Computed values

We ran AM05 on tetragonal Pt2AgZn (P4/mmm) (pressure: 6 GPa) and found that its lowest optical phonon at the zone centre (negative if imaginary) is 80.45 cm⁻¹.

When orthorhombic Ca3MgPt3 (Cmcm) is calculated with r2SCAN meta-GGA, the wavelength (dip in reflectance) is 460 nm and the reflectance (dip in reflectance) is 34 %.